Computed values

## tetragonal lutetium pyrogermanate
DFT-r2SCAN results
volume of the conventional unit cell: 553.5 Å³
number of formula units Z: 4
volume per atom: 12.58 Å³

## Ru3Ni3Ge2Si2 in Cm
DFT-r2SCAN results
volume of the conventional unit cell: 274.5 Å³
number of formula units Z: 2
volume per atom: 13.72 Å³

## In2PdTi3 in P4/mmm, #123
DFT-r2SCAN results
cell volume (Z = 1): 108.2 Å³

## Hf2O8SiZr in P2, #3
DFT-r2SCAN results
cell volume (Z = 1): 150.1 Å³

## NiAs-type BaO in P63/mmc
DFT-r2SCAN results
unit-cell volume (4 atoms): 82.16 Å³
volume per atom: 20.54 Å³

## Ir2Np in R-3m, #166
DFT-PBEsol results
unit cell volume (hexagonal axes, 18 atoms): 309.2 Å³

## Se4TiZr in P2/m, #10
r2SCAN+rVV10 results
conventional cell volume: 143.1 Å³
number of formula units Z: 1
volume per atom: 23.85 Å³

## lithium hexafluorotantalate in R-3, #148
MACE-MPA-0 (machine-learned potential) results
cell volume (hexagonal axes, Z = 3): 387.4 Å³

## Mo2RuW3 in P4/mmm, #123
DFT-PBEsol results
unit-cell volume: 91.45 Å³
number of formula units Z: 1
volume per atom: 15.24 Å³

## COSe in R3m
HSE06+D3 results
conventional cell volume (hexagonal axes, 9 atoms): 230.8 Å³
volume per atom: 25.64 Å³

## CSiW2 in R-3m, #166
r2SCAN+rVV10 results
cell volume V (hexagonal axes, Z = 3): 151.0 Å³

## SnP3 in Pmm2
MACE-MPA-0 (machine-learned potential) results
remark: doubtful: it relaxed to a cell whose proportions differ from the given one's by over 8%
unit cell volume (4 atoms): 79.93 Å³

## RuNiSi2 in Cm
MACE-MPA-0 (machine-learned potential) results
cell volume: 97.82 Å³
number of formula units Z: 2
volume per atom: 12.23 Å³

## Au4Ag2Cd3 in C2/m
PET-OMAD-S (machine-learned potential) results
cell volume V (Z = 2): 323.4 Å³
volume per atom: 17.97 Å³

## Ca2Cl7K3 in I4/mmm, #139
MACE-MPA-0 (machine-learned potential) results
volume of the conventional unit cell (24 atoms): 777.8 Å³

## InSbSe in Pm, #6
PET-OMAD-S+D3(BJ) (machine-learned potential) results
cell volume V (Z = 2): 181.4 Å³